First-principles data

With r²SCAN, we obtain for orthorhombic IrCaGe2 (#63) a plasma energy ħω_p of 4.50 eV, an rms Fermi velocity ⟨v_F²⟩^(1/2) of 6.02 ×10⁵ m/s, a ρ_0 × λ of 15.3 ×10⁻¹⁶ Ω m², a smallest principal plasma frequency of 3.48 eV, an ω_p,max of 5.30 eV and a ρλ along the most favorable axis of 11.8 ×10⁻¹⁶ Ω m².